{"formula": "amorphous InGaZnO₄", "case": "Ir_In center", "xc": "HSE06 hybrid DFT", "remark": "this method failed its lab check; a learned potential made the glass", "standard deviation over sites of the transition level above valence band (+2/+1) [eV]": 0.26, "standard deviation over sites of the transition level above valence band (+1/0) [eV]": 0.32}
{"formula": "amorphous Al₂HfO₅", "case": "Ti_Hf center", "xc": "HSE06 hybrid DFT", "remark": "this method failed its lab check; a learned potential made the glass", "standard deviation over sites of the transition level above valence band (0/-1) [eV]": 0.35, "standard deviation over sites of the transition level above valence band (-1/-2) [eV]": 0.26}